barium orthothiophosphate (Ba$_3$P$_2$S$_8$) (P-3m1), (10-11) surface plane, terminated by 2 S over Ba by r2SCAN+rVV10 -> outer atoms move out from slab middle (S) 0.05 Å
Zr$_2$Ga$_3$ (Fdd2), (100) surface plane, terminated by ZrGa over Ga by r2SCAN -> outer atoms move out from slab middle (Ga) 0.01 Å, outer atoms move out from slab middle (Zr) -0.15 Å